Computed values

With DFT-r2SCAN, we obtain for monoclinic HfZrTiNi₂Pd₂As₄ in Pm, no. 6 an energy above the ground-state hull of 21 meV atom⁻¹, an atomization energy per atom of 4.98 eV/atom, a density of states at the Fermi level of 0.18 per eV per atom, an unenhanced Sommerfeld coefficient γ of 4.7 mJ/(mol K²), a ρ_calc of 8.61 g/cm^3 and a SOC-corrected formation energy of -0.819 eV/atom. With DFT-r2SCAN, we obtain for orthorhombic MgPd₆Zn₅ in Cmmm, no. 65 an energy above the ground-state hull of 1 meV atom⁻¹, an atomization energy per atom of 3.43 eV/atom, a density of states at the Fermi level of 0.21 per eV per atom, an unenhanced Sommerfeld coefficient γ of 5.9 mJ/(mol K²) and a ρ_calc of 9.68 g/cm^3. With r2SCAN+rVV10, we obtain for tetragonal LaPdBi₂ in P4/nmm, no. 129 an energy above the ground-state hull of 4 meV atom⁻¹, an atomization energy per atom of 4.26 eV/atom, a density of states at the Fermi level of 0.67 per eV per atom, an unenhanced Sommerfeld coefficient γ of 6.36 mJ/(mol K²), a ρ_calc of 10.17 g/cm^3 and a SOC-corrected formation energy of -0.809 eV/atom. Calculations on monoclinic MnCrSe₄ in P2/m, no. 10 with r2SCAN+rVV10 yield an energy above the ground-state hull of 1 meV atom⁻¹, an atomization energy per atom of 3.69 eV/atom, a density of states at the Fermi level of 0.33 per eV per atom, an unenhanced Sommerfeld coefficient γ of 4.62 mJ/(mol K²) and a ρ_calc of 5.70 g/cm^3. With DFT-r2SCAN, we obtain for orthorhombic YIr₂Al₄ in Pnma, no. 62 an energy above the ground-state hull of 108 meV atom⁻¹, an atomization energy per atom of 5.54 eV/atom, a density of states at the Fermi level of 0.50 per eV per atom, an unenhanced Sommerfeld coefficient γ of 8.26 mJ/(mol K²), a ρ_calc of 8.07 g/cm^3 and a SOC-corrected formation energy of -0.854 eV/atom. With DFT-r2SCAN, we obtain for monoclinic InSn₄Bi in C2/m, no. 12 an energy above the ground-state hull of 219 meV atom⁻¹, an atomization energy per atom of 2.76 eV/atom, a density of states at the Fermi level of 0.48 per eV per atom, an unenhanced Sommerfeld coefficient γ of 6.84 mJ/(mol K²), a ρ_calc of 7.79 g/cm^3 and a SOC-corrected formation energy of 0.194 eV/atom. With r2SCAN+rVV10, we obtain for La4RuTe3 in P2/c an energy above the ground-state hull of 17 meV atom⁻¹, an atomization energy per atom of 5.32 eV/atom, a density of states at the Fermi level of 0.27 per eV per atom, an unenhanced Sommerfeld coefficient γ of 5.12 mJ/(mol K²), a ρ_calc of 6.56 g/cm^3 and a SOC-corrected formation energy of -1.428 eV/atom. Calculations on monoclinic NbFe₃Al₂ in C2/m, no. 12 with DFT-r2SCAN yield an energy above the ground-state hull of 81 meV atom⁻¹, an atomization energy per atom of 4.79 eV/atom, a density of states at the Fermi level of 0.62 per eV per atom, an unenhanced Sommerfeld coefficient γ of 8.76 mJ/(mol K²) and a ρ_calc of 6.59 g/cm^3. With DFT-r2SCAN, we obtain for orthorhombic Sc₅Si₄ in Pnma, no. 62 an energy above the ground-state hull of 21 meV atom⁻¹, an atomization energy per atom of 5.13 eV/atom, a density of states at the Fermi level of 0.75 per eV per atom, an unenhanced Sommerfeld coefficient γ of 15.93 mJ/(mol K²) and a ρ_calc of 3.28 g/cm^3. Calculations on hexagonal La₂ScZn₃ in P6₃/mmc, no. 194 with DFT-r2SCAN yield an energy above the ground-state hull of 88 meV atom⁻¹, an atomization energy per atom of 2.98 eV/atom, a density of states at the Fermi level of 0.91 per eV per atom, an unenhanced Sommerfeld coefficient γ of 12.84 mJ/(mol K²) and a ρ_calc of 6.25 g/cm^3. With DFT-r2SCAN, we obtain for monoclinic LaCeCuS₄ in P2₁/m, no. 11 an energy above the ground-state hull of 32 meV atom⁻¹, an atomization energy per atom of 5.22 eV/atom, a density of states at the Fermi level of 0.34 per eV per atom, an unenhanced Sommerfeld coefficient γ of 5.60 mJ/(mol K²) and a ρ_calc of 5.15 g/cm^3. Calculations on tetragonal TiTaNb₂ in P4/mmm, no. 123 with DFT-r2SCAN yield an energy above the ground-state hull of 53 meV atom⁻¹, an atomization energy per atom of 6.33 eV/atom, a density of states at the Fermi level of 1.61 per eV per atom, an unenhanced Sommerfeld coefficient γ of 15.20 mJ/(mol K²), a ρ_calc of 9.68 g/cm^3 and a SOC-corrected formation energy of 0.048 eV/atom. With r2SCAN+rVV10, we obtain for trigonal ordered Hf₀.₂Ti₀.₈Se₂ in P-3m1, no. 164 an energy above the ground-state hull of 12 meV atom⁻¹, an atomization energy per atom of 4.90 eV/atom, a density of states at the Fermi level of 0.12 per eV per atom, an unenhanced Sommerfeld coefficient γ of 0.84 mJ/(mol K²), a ρ_calc of 5.66 g/cm^3 and a SOC-corrected formation energy of -1.341 eV/atom. With DFT-r2SCAN, we obtain for hexagonal Ti₄SnC₂Sb in P-6m2, no. 187 an energy above the ground-state hull of 32 meV atom⁻¹, an atomization energy per atom of 5.75 eV/atom, a density of states at the Fermi level of 0.52 per eV per atom, an unenhanced Sommerfeld coefficient γ of 9.76 mJ/(mol K²), a ρ_calc of 6.35 g/cm^3 and a SOC-corrected formation energy of -0.779 eV/atom. Calculations on trigonal Rh₃CuGa₂ in P-3m1, no. 164 with DFT-r2SCAN yield an energy above the ground-state hull of 0.0 meV atom⁻¹, an atomization energy per atom of 4.88 eV/atom, a density of states at the Fermi level of 0.44 per eV per atom, an unenhanced Sommerfeld coefficient γ of 6.24 mJ/(mol K²) and a ρ_calc of 10.73 g/cm^3. Calculations on tetragonal ordered CuGa₀.₅Al₁.₅ in P-4m2, no. 115 with DFT-r2SCAN yield an energy above the ground-state hull of 3 meV atom⁻¹, an atomization energy per atom of 3.75 eV/atom, a density of states at the Fermi level of 0.27 per eV per atom, an unenhanced Sommerfeld coefficient γ of 1.89 mJ/(mol K²) and a ρ_calc of 4.91 g/cm^3. With DFT-r2SCAN, we obtain for Zr4CO in P2/m an energy above the ground-state hull of 68 meV atom⁻¹, an atomization energy per atom of 6.85 eV/atom, a density of states at the Fermi level of 0.70 per eV per atom, an unenhanced Sommerfeld coefficient γ of 9.96 mJ/(mol K²) and a ρ_calc of 6.52 g/cm^3. Calculations on orthorhombic ScMgRhIn₃ in Pmma, no. 51 with DFT-r2SCAN yield an energy above the ground-state hull of 29 meV atom⁻¹, an atomization energy per atom of 3.55 eV/atom, a density of states at the Fermi level of 0.28 per eV per atom, an unenhanced Sommerfeld coefficient γ of 3.90 mJ/(mol K²) and a ρ_calc of 6.93 g/cm^3. Calculations on PrNiO3 in Pnma with r2SCAN+U yield an energy above the ground-state hull of 0.0 meV atom⁻¹, a density of states at the Fermi level of 0.12 per eV per atom, an unenhanced Sommerfeld coefficient γ of 1.45 mJ/(mol K²), a ρ_calc of 7.31 g/cm^3 and a net magnetic moment excluding 4f moments of 1 μB per formula unit. Calculations on tetragonal LaNiRhB₂C in I-4m2, no. 119 with DFT-r2SCAN yield an energy above the ground-state hull of 0.0 meV atom⁻¹, an atomization energy per atom of 6.27 eV/atom, a density of states at the Fermi level of 0.17 per eV per atom, an unenhanced Sommerfeld coefficient γ of 2.46 mJ/(mol K²) and a ρ_calc of 7.52 g/cm^3. Calculations on rhombohedral HfAu₄Zn₂ in R-3m, no. 166 with DFT-r2SCAN yield an energy above the ground-state hull of 103 meV atom⁻¹, an atomization energy per atom of 3.57 eV/atom, a density of states at the Fermi level of 0.40 per eV per atom, an unenhanced Sommerfeld coefficient γ of 6.58 mJ/(mol K²), a ρ_calc of 14.72 g/cm^3 and a SOC-corrected formation energy of -0.299 eV/atom. Calculations on orthorhombic TiRuIrPt in Pmmm, no. 47 with DFT-r2SCAN yield an energy above the ground-state hull of 29 meV atom⁻¹, an atomization energy per atom of 6.64 eV/atom, a density of states at the Fermi level of 0.78 per eV per atom, an unenhanced Sommerfeld coefficient γ of 7.36 mJ/(mol K²), a ρ_calc of 15.5 g/cm^3 and a SOC-corrected formation energy of -0.690 eV/atom. Calculations on Ba2LaCu2VO8 in P4/mmm with DFT-r2SCAN yield an energy above the ground-state hull of 86 meV atom⁻¹, an atomization energy per atom of 5.56 eV/atom, a density of states at the Fermi level of 0.08 per eV per atom, an unenhanced Sommerfeld coefficient γ of 2.8 mJ/(mol K²) and a ρ_calc of 6.61 g/cm^3. Calculations on tetragonal Sr₂Pd₃CuSi₄ in P-4m2, no. 115 with DFT-r2SCAN yield an energy above the ground-state hull of 47 meV atom⁻¹, an atomization energy per atom of 4.47 eV/atom, a density of states at the Fermi level of 0.42 per eV per atom, an unenhanced Sommerfeld coefficient γ of 9.8 mJ/(mol K²) and a ρ_calc of 6.09 g/cm^3.